SSiTe in C2/m, #12; r²SCAN (remark: with spin-orbit coupling); formation energy ΔE<sub>cp</sub> relative to the most competing phases 31 meV per atom
BiInO4 in Cmmm; HSE (remark: with spin-orbit coupling); formation energy ΔE<sub>cp</sub> relative to the most competing phases 66 meV per atom